Calculated properties

DFT-PBEsol gives TiAg [Pmma] a cell volume V of 65.23 Å³ and a number of formula units Z of 2.
r2SCAN+rVV10 predicts that RbCrO2 [R-3m] has a unit cell volume (hexagonal axes, 12 atoms) of 153.7 Å³.
r2SCAN0 predicts that RbAg7Bi8F32 [P4/mmm] has a unit cell volume of 735.4 Å³, a number of formula units Z of 1 and a volume per atom of 15.32 Å³.
DFT-PBEsol predicts that tin sesquioxide [R-3] has a volume of the conventional unit cell (hexagonal axes) of 514.0 Å³, a number of atoms in the cell of 30 and a volume per atom of 17.13 Å³.
EAM (force field) gives FePtPdCo [I-4m2] a volume of the unit cell (Z = 2) of 103.6 Å³.
DFT-PBEsol gives TiNi2Zn3 [P4/mmm] a unit-cell volume (Z = 1) of 75.50 Å³.
DFT (LDA) predicts that wurtzite InN [P63mc] has a unit-cell volume (4 atoms) of 61.08 Å³.
DFT (r2SCAN) gives CsAlSnO4 [P2_1] a unit-cell volume of 523.0 Å³ and a number of atoms in the cell of 28.